Computed values

When KLiNb2O6 (R32) is calculated with SevenNet-0 (machine-learned potential), the unit-cell volume (hexagonal axes) is 377.6 Å³ and the number of atoms in the cell is 30. When AlSbSe3 (Cmc21) is calculated with HSE06+D3, the unit-cell volume is 521.6 Å³ and the number of atoms in the cell is 20. We ran BLYP on monoclinic BaBiO3 (C2/m) and found that its unit-cell volume (20 atoms) is 364.0 Å³. We ran r2SCAN on ZrCrCu (P4/nmm) (remark: not the ground state; doubtful) and found that its unit-cell volume is 91.41 Å³ and its number of formula units Z is 2. When In3AlN4 (Cm) is calculated with GFN1-xTB (tight binding), the unit-cell volume is 257.3 Å³ and the number of formula units Z is 2. When Mg2Ag2BiSb (P-4m2) is calculated with PET-OMAD-S (machine-learned potential), the unit-cell volume is 140.7 Å³, the number of formula units Z is 1 and the volume per atom is 23.44 Å³. We ran r2SCAN on Pd (Fd-3m) and found that its unit-cell volume (24 atoms) is 379.2 Å³. We ran PBEsol on CdHgZn2Se4 (Cm) and found that its unit-cell volume is 404.2 Å³, its number of atoms in the cell is 16 and its volume per atom is 25.26 Å³. We ran r2SCAN+U on Mn3FeCr2(PO4)6 (P1) and found that its unit-cell volume is 421.2 Å³ and its number of atoms in the cell is 36. When Sb3Te4 (P63/m) is calculated with HSEsol, the unit-cell volume is 449.6 Å³ and the number of atoms in the cell is 14. We ran r2SCAN on LaNiOs (Imma) and found that its unit-cell volume is 214.7 Å³ and its number of atoms in the cell is 12. We ran r2SCAN on Co2Ge (Pnma) and found that its unit-cell volume is 136.1 Å³ and its number of atoms in the cell is 12.